First-principles data

compound  symmetry  system  method  remark  highest zone-center phonon [cm⁻¹]
orthorhombic NbVFe  Imma  biaxial ε∥ = -1.2%, (010) plane  r2SCAN meta-GGA  without LO-TO splitting  399
triclinic ZnInGaSe3S  P1  -  r²SCAN+rVV10  without LO-TO splitting  330